We ran r2SCAN with HSE06 band edges on a V_Al center in gahnite (Al₂ZnO₄) and found that its unpaired electrons (charge -2) is 1 and its unpaired electrons (charge -3) is 0.00.
We ran DD-RSH-CAM on a Sb_Ge center in wurtzite-derived CdGeN₂ and found that its transition level above valence band (+1/0) is 2.51 eV and its transition level below conduction band (+1/0) is 0.02 eV.
We ran r2SCAN+rVV10 on ZnCdTe₂ (space group I4̄2d) (remark: without LO-TO splitting) and found that its highest zone-center phonon is 182 cm⁻¹.
We ran HSE06 on GeSnC (space group Fdd2) (remark: doubtful: the cells may differ in a second way, such as a distortion that only some of them made, so their differences needn't come from the stated change) and found that its density of states within about 0.4 eV of the Fermi level is 0.285 states/eV per atom.
When Ni₂TaTe₃ (space group P2₁/m) is calculated with r2SCAN+rVV10, the interband ε2 (0.5 eV) is 23, the interband ε2 (0.75 eV) is 12, the interband ε2 (1 eV) is 9.4, the interband ε2 (1.25 eV) is 9.3, the interband ε2 (1.5 eV) is 10 and the interband ε2 (2 eV) is 14.
We ran r²SCAN on NbAg₃Se₄ (space group P4̄3m) and found that its formation energy is -0.50 eV per atom.
We ran r²SCAN on TiPbSr₂O₆ (space group P2₁/c) and found that its density-of-states mass of the electrons is 0.41 mₑ, its density-of-states mass of the holes is 3.51 mₑ, its electrons' least distance to the next band, among the states near their edge is 0.74 eV, its electron mass in the lightest direction is 0.31 mₑ, its electron mass in the heaviest direction is 0.50 mₑ and its distance from the electrons' edge to the other spin's is 0.00 eV.
When C₆H₄N₂S₃ (space group Cc) is calculated with HSE06, the calculated band gap is 3.91 eV.
When GaZn₂Sr₂ (space group C2/c) is calculated with r²SCAN, the resistivity times mean free path along worst axis is 40.8 ×10⁻¹⁶ Ω m².
We ran HSE06 on HfIn₂MgO₆ (space group R3̄) and found that its formation energy is -2.44 eV per atom.
When Ca4AgSnN2 (space group Amm2) is calculated with r²SCAN, the nearest neighbours (Ca–N) is 2.37 Å and the nearest neighbours (Ag–Sn) is 2.75 Å.
We ran r²SCAN on CaLaMgAl (space group F-43m) and found that its absorption of a small sphere in water (400 to 700 nm) is 20 μm²/μm³ and its absorption of a small sphere in water (700 to 1350 nm) is 5.7 μm²/μm³.
When MnTb₇Br₁₂ (space group R3̄) is calculated with r2SCAN+rVV10 (remark: 4f levels left out), the energy above hull is 23 meV/atom, the density is 5.74 g/cm³ and the net moment without 4f moments is 0.00 μB per formula unit.
We ran r2SCAN+SOC on holes in In₂SrN₂ (space group P6₃/mmc) (remark: The undoped crystal's own electrons and holes change the coefficient by 10 μV/K or more up to 10¹⁹ per cm³ at 900 K, and the second set's often at heavier doping and lower temperature too. Those values hang on the gap, and on giving electrons and holes the same relaxation time. r2SCAN usually makes a gap too narrow. HSE06 gives these bands a gap of 1.12 eV) and found that its Seebeck coefficient at 300 K (doping 1e+18 per cm³) is 479 μV/K, its Seebeck coefficient at 300 K (doping 1e+19 per cm³) is 283 μV/K and its Seebeck coefficient at 300 K (doping 1e+20 per cm³) is 108 μV/K.
When Mo₂W₂RuTa (space group I4/mmm) is calculated with r²SCAN, the density is 14.75 g/cm³, the mean distance to the nearest neighbour is 2.730 Å, the lattice constant a is 4.461 Å, the lattice constant c is 19.04 Å and the mean distance from the Ru site to its 8 nearest neighbours is 2.728 Å.
We ran r2SCAN+U on CrBiCa₂O₆ (space group P2₁/m) and found that its field gradient Vzz (Cr) is -1.59 ×10²¹ V/m², its field gradient's asymmetry (Cr) is 0.10, its quadrupole coupling size (Cr) is 5.77 MHz, its highest NQR line (Cr) is 2.89 MHz, its field gradient Vzz (Bi) is 18.3 ×10²¹ V/m² and its field gradient's asymmetry (Bi) is 0.40.
We ran r²SCAN on NiS (space group P4₂/m) (slab: large) (remark: +1.07 eV on another face) and found that its adsorption energy of H less that of S by r2SCAN is -0.07 eV.
We ran r²SCAN on TiCuGa (space group P-6m2) and found that its mean Bader basin volume (Ti) is 11.0 Å³, its mean Bader basin volume (Cu) is 15.3 Å³ and its mean Bader basin volume (Ga) is 16.8 Å³.
We ran PBEsol on Fe3GaZn2 (space group P6/mmm) (remark: not the ground state) and found that its elastic constant C33 is 211.4 GPa, its elastic constant C44 is 35.20 GPa, its highest zone-centre vibration of the computed cell is 328.7 cm⁻¹, its largest spin moment on one atom is 1.964 μB and its Poisson's ratio (Hill average) is 0.373.
We ran r²SCAN on Na3Cu3P2 (space group R-3m) and found that its electron mass (in the ab plane) is 0.21 m_e and its electron mass (along c) is 0.91 m_e.
We ran r²SCAN on Yb₃O₄Br (space group Cmcm) and found that its sizes of spin moments (with spin-orbit coupling, Yb) is 0.85 μB and its net spin moment (with spin-orbit coupling) is 2.74 μB per formula unit.
We ran r²SCAN on NbCuO₃ (space group C2/m) (biaxial ε_∥ = +1.5%, (100) plane) (remark: doubtful) and found that its mean electronic relative permittivity is 5.694 and its long-wavelength refractive index (mean over directions) is 2.386.
When RbCoFe2Br8 (space group P1) is calculated with r2SCAN+U+rVV10, the mean Bader charge (Rb) is 0.87 e, the mean Bader charge (Co) is 1.14 e, the mean Bader charge (Fe) is 1.31 e and the mean Bader charge (Br) is -0.58 e.
When Sr2ZnSb2 (space group Cmc21) is calculated with r2SCAN and r2SCAN+rVV10 (remark: signs depend on the cell's orientation), the electrons' part of the Pockels coefficient (r33) is 4.09 pm/V, the electrons' part of the Pockels coefficient (r42) is -0.61 pm/V, the electrons' part of the Pockels coefficient (r13) is 0.41 pm/V, the electrons' part of the Pockels coefficient (r51) is 0.43 pm/V and the electrons' part of the Pockels coefficient (r23) is -0.63 pm/V.
We ran r2SCAN+rVV10 on GeBr₂F₂ (space group C2/c) and found that its bulk modulus is 9 GPa.
We ran PET-OMat-S+D3(BJ) (machine-learned potential) on OsBeSi (space group I4mm) and found that its bulk modulus is 259 GPa.
When Fe₈Mn (space group Fmmm) is calculated with r²SCAN, the density is 7.77 g/cm³, the energy above competing phases is 50 meV/atom, the cohesive energy is 4.46 eV/atom and the states at Fermi level is 0.77 per eV per atom.
We ran r2SCAN+rVV10 on MnIn31Te16S32 (space group Cm) and found that its shear modulus is 13 GPa and its Young's modulus is 32 GPa.
We ran r2SCAN+rVV10 on La2AlSb4 (space group P-4m2) and found that its bulk modulus is 60 GPa.
When NbNaN₂ (space group R3̄m) is calculated with r²SCAN, the energy above hull is 12 meV/atom, the cohesive energy is 5.26 eV/atom and the density is 5.02 g/cm³.
When FeNa₃O₃ (space group P2₁/c) (at T = 300 K) is calculated with r2SCAN+U, the median free path (heat carriers) is 18 nm, the median speed (heat carriers) is 3.0 km/s and the median lifetime (heat carriers) is 5.0 ps.
We ran r2SCAN with HSE06 band edges on a Snᵢ center in SnCa₆O₈ (space group Fm3̄m) (in the growth limit that most favours this defect) and found that its formation energy with Fermi level in mid gap is 0.45 eV.